Computed values

Within HSE06 with spin–orbit coupling, p-type carriers in InOBr [Pmmn] is found to have a highest power factor over relaxation time (300 K) of 17 ×10¹⁰ W/(m K² s), a highest power factor over relaxation time (600 K) of 44 ×10¹⁰ W/(m K² s) and a highest power factor over relaxation time (900 K) of 61 ×10¹⁰ W/(m K² s).
ZrNiZn₂ [Pmmn] was studied in r²SCAN, where its mean Bader charge (Zr) equals 1.55 e, its mean Bader charge (Ni) equals -1.06 e and its mean Bader charge (Zn) equals -0.24 e.
GaAl₄P₄As [Imm2] was studied in SevenNet-0 (machine-learned potential), where its shear modulus (Hill average) equals 33.16 GPa, its Young's modulus (Hill average) equals 87.76 GPa, its Poisson's ratio (Hill average) equals 0.324, its Vickers hardness (empirical estimate) equals 5.006 GPa, its longitudinal speed of sound in a polycrystal equals 6.582 km/s and its transverse speed of sound in a polycrystal equals 3.362 km/s.
Sr₄InP [C2/c] was studied in r²SCAN, where its spin polarisation at Fermi level equals -81 %.
Within r2SCAN+rVV10 shifted to the HSE06 gap, C4H6HgN8S2 [P21/c] is found to have an onset of direct absorption at 1 per μm of 3.79 eV, a calculated onset above band gap of 0.06 eV, an onset of direct absorption at 10 per μm of 4.02 eV, a direct absorption at 589 nm of 0.00 per μm and an efficiency of an ideal solar cell 0.5 μm thick by direct absorption of 0.3 %.
Within r²SCAN, Mg₃Ag₆Ga₂ [C2/m] is found to have a mean Bader charge (Mg) of 1.53 e, a mean Bader charge (Ag) of -0.68 e and a mean Bader charge (Ga) of -0.25 e.
CoCrB2O6 [C2/c] was studied in r2SCAN+U, where its bulk modulus equals 270 GPa.
Holes in Ga2GeO5 [Cmcm] was studied in r2SCAN with spin–orbit coupling, where its Seebeck coefficient at 900 K (doping 1e+18 per cm³) equals 814 μV/K, its Seebeck coefficient at 900 K (doping 1e+19 per cm³) equals 615 μV/K, its Seebeck coefficient at 900 K (doping 1e+20 per cm³) equals 418 μV/K and its Seebeck coefficient at 900 K (doping 1e+21 per cm³) equals 226 μV/K.